DFT results

Q: What does SevenNet-0 (machine-learned potential) give for HfZr$_3$C$_2$Ge$_2$ (Cmm2) (remark: doubtful: it relaxed to a cell whose proportions differ from the given one's by over 8%)?
A: The unit cell volume is 332.6 Å³ and the number of formula units Z is 2.

Task: estimate the DFT (LDA) result for In$_3$GaS$_4$Te$_2$ (Cm).
Answer: unit cell volume 546.0 Å³ and number of formula units Z 2

Task: estimate the DFT-r2SCAN result for monoclinic K3ZnB5O10 (P2_1/c, No. 14).
Answer: unit cell volume (Z = 4) 1011 Å³

Task: estimate the DFT (LDA) result for Tl$_3$PS$_3$ (R3m).
Answer: unit cell volume (hexagonal axes) 493.8 Å³ and number of atoms in the cell 21